Calculated properties

r²SCAN+DMFT at 600 K with a fixed double counting, paramagnetic, with an assumed rate for phonons predicts that Fe<sub>2</sub>CuGe<sub>2</sub> (#51) (remark: with mostly assumed scattering) has a DMFT resistivity at 600 K of 78 micro-ohm cm.